Calculated properties

r²SCAN+rVV10 gives C24H26N4O4 in P-1 a conventional cell volume (58 atoms) of 513.3 Å³. PET-OMAD-S (machine-learned potential) gives Ba2AgAu4Sb3 in P-4m2 a conventional cell volume of 251.6 Å³ and a number of formula units Z of 1.